Simulation summary

Task: estimate the Meep, on r2SCAN result for Sc3ZrO (#8).
Answer: wire grid polarizer contrast ratio at 365 nm 18.9 dB and WGP transmittance at 365 nm 63 %

Q: What does Meep, on r2SCAN give for G-phase Ta6Fe16Si7?
A: The wire grid polarizer contrast ratio at 365 nm is 31.4 dB and the WGP transmittance at 365 nm is 66 %.